U2Th2N7 (space group Fd-3m) / r2SCAN / cell volume 1312 Å³ / number of atoms in the cell 88 / volume per atom 14.91 Å³
InRhFeHf (space group F-43m) / LDA / volume of the unit cell 240.2 Å³ / number of atoms in the cell 16